Calculated properties

zinc-blende gallium(III) antimonide (F-43m), +2.25% [110]/[001] shear strain | vdW-DF2 | lowest ω_opt(Γ) (< 0 if imaginary): 182.0 cm-1
zinc-blende SiGe, P_Si–P_Ge pair, ordered alloy structure | HSE06 (remark: P_Ge–P_Si can rearrange into a lower defect; shallow levels aren't counted) | lowest stable charge state q_min: 0 e